Compound & Symmetry & Functional & CIE 1976 lightness & a* & b* value & C* (CIELAB color) \\
\hline
SmSbTe & P4/nmm, No. 129 & r2SCAN+rVV10 & 63 & 7 & -11 & 13 \\
Ta$_2$Co$_2$Zn & P4/mbm, No. 127 & r²SCAN & 78 & 1 & -2 & 2 \\
SrFe2Rh3 & P6/mmm & r²SCAN & 84 & -2 & 1 & 2 \\
NiPtCu & I4mm, No. 107 & r²SCAN & 86 & -2 & 7 & 7 \\
Pt$_2$Bi & C2/m, No. 12 & r²SCAN & 83 & -2 & 6 & 6 \\
CaY$_3$ & P$\bar{6}$m2, No. 187 & r²SCAN & 79 & 1 & -4 & 4 \\
Y$_2$Pd$_4$Zn$_5$ & Fmmm, No. 69 & r²SCAN & 78 & 5 & 8 & 9 \\
thiospinel copper cobalt sulfide & - & r²SCAN & 74 & -4 & 5 & 7 \\
TiMoGe$_4$ & Cmmm, No. 65 & r²SCAN & 78 & 1 & 1 & 1 \\
Ag$_3$Au$_4$In$_2$ & C2/m, No. 12 & r²SCAN & 89 & 0.00 & 7 & 7 \\
YZrB4 & Immm & r²SCAN & 71 & -3 & -1 & 4 \\
LaAu$_4$As & F$\bar{4}$3m, No. 216 & r²SCAN & 80 & -7 & 2 & 7 \\
Ru6Ga5Al & Cmmm & r²SCAN & 61 & 4 & -17 & 17 \\
CaIrGa$_2$Al$_2$ & Pmma, No. 51 & r²SCAN & 80 & 0.00 & -3 & 3 \\
PtAlTeO$_6$ & P4$_2$nm, No. 102 & r²SCAN & 39 & 3 & -12 & 12 \\
PdAu$_6$Sn & P$\bar{6}$m2, No. 187 & r²SCAN & 85 & 1 & 9 & 9 \\
Sr$_3$Pd$_3$Zn & Cmcm, No. 63 & r²SCAN & 75 & 0.00 & 7 & 7 \\
NiIr$_3$ & C2/m, No. 12 & r²SCAN & 89 & 0.00 & 3 & 3 \\
CaMg$_6$Zn$_2$ & P4/mmm, No. 123 & r²SCAN & 93 & -1 & -1 & 2 \\
Ca7Tl2PbN2 & Cmmm & r²SCAN & 71 & 0.00 & 1 & 1 \\
NbMn$_4$P$_2$ & P4$_2$/mnm, No. 136 & r²SCAN & 78 & 1 & 0.00 & 1 \\
YBi$_2$F$_{11}$ & Ibam, No. 72 & r²SCAN & 23 & 0.00 & -7 & 7 \\
Ni$_4$Pt$_5$ & I4/mmm, No. 139 & r²SCAN & 88 & -1 & 5 & 5 \\
ZrPd15Sn4 & P4/mmm & r²SCAN & 84 & 0.00 & 3 & 3 \\